DFT results

formula & space group & system & lab value & method & remark & result \\
\hline
B19 TiPt & - & - & - & r²SCAN & - & pressure shift rate of the highest-frequency vibrational mode 2.9 cm-1/GPa; Grüneisen constant of the highest-frequency vibration 2.29; lowest mode Grüneisen constant from 50 cm-1 upwards 1.3; incompressibility 202 GPa \\
Ba$_2$Sr$_2$BiSbTe & Pmc2$_1$ & - & - & HSE06 & without spin-orbit coupling & calculated band gap 0.41 eV \\
alumotantite (AlTaO$_4$) & - & - & density = 7.47 g/cm³ (alumotantite) & r²SCAN & - & density 7.52 g/cm³; formation energy ΔE$_{cp}$ relative to the most competing phases -27 meV/atom; E$_{coh}$ 7.03 eV atom⁻¹ \\
Y$_6$MnAs$_2$ & P-62m & - & - & r2SCAN+rVV10 & - & electric field gradient V$_{zz}$ at Mn 0.61 ×10²¹ V/m²; EFG asymmetry (Mn) 0.00; Mn quadrupolar coupling magnitude 4.86 MHz; max. NQR freq. (Mn) 1.46 MHz; electric field gradient V$_{zz}$ at As 1.77 ×10²¹ V/m²; EFG asymmetry (As) 0.00 \\
La$_5$AgGa$_4$ & P4/mmm & - & - & r²SCAN & - & absorption cross section per unit volume of a small sphere in water from 400 to 700 nm 18 μm²/μm³; absorption cross section per unit volume of a small sphere in water from 700 to 1350 nm 3.8 μm²/μm³ \\
SiH$_2$S & Pmmn & - & - & r2SCAN+rVV10 shifted to the HSE06 gap & - & photon energy at which the direct absorption coefficient reaches 1 μm⁻¹ 5.17 eV; calculated E$_{onset}$ − E$_g$ 0.83 eV; photon energy at which the direct absorption coefficient reaches 10 μm⁻¹ 6.60 eV; absorption coefficient at 589 nm from direct transitions 0.00 per μm; ideal solar cell efficiency for a 0.5 μm thick absorber with direct absorption only 0.0 % \\
Sb$_2$OTe$_2$ & C2/m & p-type transport & - & r2SCAN + SOC & The undoped crystal's own electrons and holes change the coefficient by 10 μV/K or more up to 10¹⁹ per cm³ at 300 K, up to 10²⁰ at 600 K and up to 10²⁰ at 900 K, and the second set's often at heavier doping and lower temperature too. Those values, of which some even have their sign reversed, hang on the gap, and on giving electrons and holes the same relaxation time. r2SCAN usually makes a gap too narrow. HSE06 gives these bands a gap of 0.35 eV & Seebeck coefficient (1e+18 cm⁻³ doping, 600 K) -96 μV/K; Seebeck coefficient (1e+19 cm⁻³ doping, 600 K) -52 μV/K; Seebeck coefficient (1e+20 cm⁻³ doping, 600 K) 189 μV/K; Seebeck coefficient (1e+21 cm⁻³ doping, 600 K) 80 μV/K \\
MgPdAu4 & C2/m & - & - & r2SCAN, from the optical spectrum & - & Drude plasma energy ħω_p 6.73 eV \\
BaLa$_3$Mg$_4$ & Pmmm & - & - & r²SCAN & - & formation energy from the elements -0.07 eV atom⁻¹ \\
MnHfSb$_2$O$_8$ & Cmmm & - & - & r2SCAN+U & - & incompressibility 191 GPa \\
CdSeS & P2$_1$3 & - & - & r²SCAN & - & formation energy from the elements -0.47 eV atom⁻¹ \\
Zr3NbNi2 & Fd-3m & (100) surface, no spin & - & r²SCAN & - & surface energy σ 2.10 J m-2 \\
α-CuInSe$_2$ & - & - & thermal conductivity = 3.7 W/(m K) (298 K), thermal conductivity = 0.09 W/(cm K) (chalcopyrite) & PBEsol & - & wavenumber of the lowest-lying optical phonon at the Brillouin zone centre (negative if imaginary) 56.34 cm^-1; κ$_l$,avg (300 K) 7.560 W/(m·K); κ$_{lat}$ ⊥ c at 300 K 7.564 W/(m·K); direction-averaged lattice contribution to the thermal conductivity at 300 K with every element isotopically pure 7.621 W/(m·K) \\
MgNiZrO$_4$ & P4$_1$22 & - & - & r2SCAN+U & - & density 4.84 g/cm³; formation energy ΔE$_{cp}$ relative to the most competing phases 79 meV/atom \\
SmNiGa$_4$ & Cmcm & - & - & r²SCAN & - & formation energy from the elements -0.58 eV atom⁻¹ \\
Ti$_3$Zn$_2$N & P4$_1$32 & - & - & r²SCAN & - & electric field gradient V$_{zz}$ at Ti 5.59 ×10²¹ V/m²; EFG asymmetry (Ti) 0.81; Ti quadrupolar coupling magnitude 33.4 MHz; max. NQR freq. (Ti) 6.65 MHz; electric field gradient V$_{zz}$ at Zn -2.92 ×10²¹ V/m²; EFG asymmetry (Zn) 0.00 \\
MgNiSn & P4/nmm & - & - & r²SCAN & - & hyperbolic bandwidth 0.00 eV; average interband ε₂ between 800 and 2500 nm 21 \\
MgRh$_2$P & Pnma & - & - & r²SCAN & - & interband ε$_2$ at 3 eV 9.4; interband ε$_2$ at 5 eV 6.6 \\
CdZnS$_2$ & Pmc2$_1$ & S self-interstitial & - & r2SCAN with HSE06 band edges & - & ZPL (e⁻ capture at q = +1) 2.08 eV; Franck–Condon relaxation energy on electron trapping by the +1 charge state 0.38 eV; average phonon energy for electron capture in charge state +1 37 meV; HR factor S, lower limit (e⁻ capture, charge state +1) 10.3; classical electron capture barrier ΔE$_b$ (initial charge +1) 1.91 eV; peak emission energy E$_{em}$ for electron capture at charge +1 (if radiative) 1.70 eV \\
Ca2Zn3Ga5 & Ibam & - & - & r²SCAN & - & lightness (L*) 81; a* 1; colour coordinate b* 2; chroma (C*$_{ab}$) 2 \\
Hf$_3$SnC$_4$ & Pm & - & - & PBEsol & - & formation energy from the elements 0.18 eV atom⁻¹ \\
Ho$_3$Au$_3$Sb$_4$ & I-43d & - & - & r²SCAN & - & electron band mass 0.29 mₑ \\
CaYNi & Cmcm & - & - & r²SCAN & - & electric field gradient V$_{zz}$ at Ni 4.22 ×10²¹ V/m²; EFG asymmetry (Ni) 0.31; Ni quadrupolar coupling magnitude 16.5 MHz; max. NQR freq. (Ni) 8.40 MHz \\
Cu$_2$InAlSe$_3$S & P1 & T/K = 300 & - & r²SCAN & - & single-grain lattice thermal conductivity κ$_l$ (a axis, 100 nm grain) 2.1 W/(m·K); b-axis lattice thermal conductivity of a single 100 nm grain 2.0 W/(m·K); c-axis lattice thermal conductivity of a single 100 nm grain 2.0 W/(m·K) \\